formula	symmetry	system	measured	theory	remark	result
ICl2	P1	-	-	r2SCAN+rVV10	-	nearest neighbours (I–Cl) 2.40 Å
L10-ordered MnGa	-	uniaxial [110] strain of +2%	-	DFT-PBEsol	not the ground state	magnetic moment 0.00 μB/atom
MnIrS3	No. 148	-	-	DFT-r2SCAN	-	rms displacement at 298 K (Mn, c) 0.095 Å; rms displacement at 298 K (Mn, perpendicular to c) 0.084 Å; rms displacement at 298 K (Ir, c) 0.076 Å; rms displacement at 298 K (Ir, perpendicular to c) 0.066 Å; rms displacement at 298 K (S, c) 0.083 Å; rms displacement at 298 K (S, perpendicular to c) 0.078 Å
Cu3Al	No. 194	-	Cu3Al (phase not stated): formation enthalpy = -16.8 kcal/mol (298 K)	DFT-PBEsol	-	formation energy -0.20 eV/atom
AcSCl	No. 216	+1% (111) biaxial strain	-	DFT-r2SCAN	without LO-TO splitting	highest zone-center phonon 220 cm-1
TaVC2	No. 59	-	-	DFT-r2SCAN	-	volume 10.1 Å³/atom
Au5HgSi	No. 123	-	-	DFT-r2SCAN	-	spin polarisation of the current, negative for the minority spin 0.00 %; lowest plasma frequency of any direction 7.16 eV; highest plasma frequency of any direction 7.22 eV; resistivity times mean free path 10.6 10⁻¹⁶ Ω m²; resistivity times mean free path, along the best axis 10.5 10⁻¹⁶ Ω m²; resistivity times mean free path, along the worst axis 10.9 10⁻¹⁶ Ω m²
La2Ni4PtGe3	No. 115	-	-	DFT-r2SCAN	-	states at the Fermi level 0.71 per eV per atom
La5Pb3P	No. 193	holes in the valence band	-	r2SCAN with spin–orbit coupling	The undoped crystal's own electrons and holes change the coefficient by 10 μV/K or more up to 10²⁰ per cm³ at 300 K, up to 10²¹ at 600 K and up to 10²¹ at 900 K, and the second set's often at heavier doping and lower temperature too. Those values, of which some even have their sign reversed, hang on the gap, and on giving electrons and holes the same relaxation time. r2SCAN can close a real gap. HSE06 gives these bands no gap	highest power factor over relaxation time (300 K) 5.7 ×10¹⁰ W/(m K² s); highest power factor over relaxation time (600 K) 3.9 ×10¹⁰ W/(m K² s); highest power factor over relaxation time (900 K) 1.4 ×10¹⁰ W/(m K² s)
AgBiSiSe4	No. 82	lattice fixed to that of AgInSiSe4	-	DFT-r2SCAN	-	theoretical smallest direct gap 1.432 eV
Ni2Zn2Al	No. 74	-	-	DFT-r2SCAN	-	mean Bader charge (Ni) -0.99 e; mean Bader charge (Zn) 0.11 e; mean Bader charge (Al) 1.75 e
GdPt2Ge2	No. 129	-	-	DFT-PBEsol	-	theoretical band gap 0.00 eV
Sc5Sb4Se	Immm	-	-	DFT-r2SCAN	-	shear modulus 44.7 GPa; Young's modulus 111 GPa; Poisson ratio 0.24; density 5.37 g/cm³; hydrostatic bulk modulus 72.7 GPa; universal anisotropy index 0.72
YCrGeO5	No. 55	temp. 600 K	-	r2SCAN+U	-	frequency below which heat is carried in 100 nm grains (50%) 87 cm-1; frequency below which heat is carried in 100 nm grains (90%) 310 cm-1
Sr2YCu2GaO7	No. 46	temp. 600 K	-	DFT-r2SCAN	-	lattice thermal conductivity 1.8 W/(m K); isotopically pure lattice thermal conductivity 1.8 W/(m K); lattice thermal conductivity in 100 nm grains 1.7 W/(m K); lattice thermal diffusivity 0.60 mm²/s; isochoric heat capacity 3.04 MJ/(m³ K); heat capacity weighted anharmonic linewidth percent of frequency 6.9
Ni2ZrSnO6	R3	-	-	r2SCAN+U	-	energy above hull 51 meV/atom; density 6.27 g/cm³; formation energy with spin-orbit coupling -2.182 eV/atom
ErPO4	No. 141	carbon incorporated on the oxygen sublattice (C_{O})	-	DD-RSH-CAM	further charges may be stable; 4f levels left out	transition level above valence band (0/-1) 5.72 eV; transition level below conduction band (0/-1) 4.39 eV; transition level above valence band (-1/-2) 6.82 eV; transition level below conduction band (-1/-2) 3.30 eV
B1 MgSe	-	-	MgSe (zinc blende, F-43m): band gap = 4.05 eV (300 K)	DFT-HSE06	-	theoretical band gap 2.65 eV
Rh2CuZn	No. 8	-	-	DFT-r2SCAN	-	states at the Fermi level 0.90 per eV per atom
Ca2CdSb2	No. 62	temperature: 900, bands: hse06, doping: 19	-	Boltzmann transport at a constant relaxation time (r2SCAN's bands fitted to HSE06's, with spin-orbit coupling)	-	Seebeck coefficient with 10¹⁹ electrons per cm³ at 900 K from the bands alone -310 μV/K; conductivity mass with 10¹⁹ electrons per cm³ at 900 K 0.35 mₑ; complexity factor with 10¹⁹ electrons per cm³ at 900 K 1.8; peak power factor with electrons at 900 K for 10 fs 21.2 μW/(cm K²); peak power factor with electrons at 900 K for 10 fs along the best axis 50.1 μW/(cm K²); ratio of the best axis's peak power factor with electrons at 900 K to the worst axis's at that doping 12.3
Ba2Au3Ga	No. 69	-	-	DFT-r2SCAN	-	absorption of a small sphere in water (400 to 700 nm) 34 μm²/μm³; absorption of a small sphere in water (700 to 1350 nm) 8.2 μm²/μm³
PtCuSb4	No. 14	-	-	DFT-r2SCAN	-	states at the Fermi level per eV per atom of its element (Pt 5d) 0.23; states at the Fermi level per eV per atom of its element (Cu 3d) 0.19; states at the Fermi level per eV per atom of its element (Sb 5s) 0.064; states at the Fermi level per eV per atom of its element (Sb 5p) 0.45
Ca2Ni3Ge5	No. 72	-	-	DFT-r2SCAN	-	unscreened plasma energy of free electrons 3.67 eV; least unscreened plasma energy over polarisations 3.38 eV; lowest plasmon 16.20 eV; plasmonic quality −ε1/ε2 at 633 nm 0.19; sunlight absorbed by an opaque piece 41 %; daylight through a 10 nm film 32 %
Mg4RhCu3	No. 123	-	-	DFT-r2SCAN	-	states at the Fermi level per eV per atom of its element (Rh 4d) 0.70; states at the Fermi level per eV per atom of its element (Cu 3d) 0.082